Calculated properties

When ε-TiH2 [I4/mmm] is calculated with HSE06+D3(BJ), the calculated E_gap is 0.0 eV. Experiment gives TiH2 (phase not stated) a band gap of 0 eV (a metal, no gap).